DFT results

MS1 gives Ba2CaO4Sr (P2/m) a volume of the unit cell (8 atoms) of 148.2 Å³. r2SCAN meta-GGA gives CdZn3Se4 (P-4m2) a volume of the unit cell of 192.2 Å³ and a number of atoms in the cell of 8.